beta-cristobalite SiO2 (space group I-42d, tetragonal) by non-SCC DFTB (tight binding) => volume of the conventional unit cell (Z = 4) 168.9 Å³
Bi3SbSe6 (space group Pm, monoclinic) by SCAN+rVV10 => volume of the conventional unit cell (10 atoms) 285.4 Å³
rock-salt ScN by LDA => volume of the conventional unit cell 87.00 Å³, number of atoms in the cell 8
CdGeO3 (space group C2/c, monoclinic) by PBE => volume of the conventional unit cell (Z = 8) 547.6 Å³
K2Na2Zn3CdBi2Sb2 (space group Cm, monoclinic) by PBEsol => volume of the conventional unit cell 689.7 Å³, number of formula units Z 2
CdHg4Te5 (space group Imm2, orthorhombic) by PBEsol => volume of the conventional unit cell 688.5 Å³, number of atoms in the cell 20
Al2PSb (space group P3m1, trigonal) by PBEsol => volume of the conventional unit cell (4 atoms) 98.07 Å³
AgAlSe2 (space group P3m1, trigonal) by PET-OMat-S (machine-learned potential) => volume of the conventional unit cell 87.91 Å³, number of formula units Z 1
NbVMo4 (space group Cmmm) by HSE06 => volume of the conventional unit cell (Z = 2) 183.8 Å³, volume per atom 15.32 Å³
defect pyrochlore CsW2O6 by PET-OMat-S (machine-learned potential) => volume of the conventional unit cell (Z = 8) 1163 Å³, volume per atom 16.15 Å³
Ta2Ru2CN3 (space group C2/m, monoclinic) by PBEsol => volume of the conventional unit cell (Z = 2) 165.5 Å³, volume per atom 10.34 Å³
NbSe2Br2 (space group P-1, triclinic) by PET-OMat-S+D3(BJ) (machine-learned potential) => volume of the conventional unit cell 252.9 Å³, number of formula units Z 2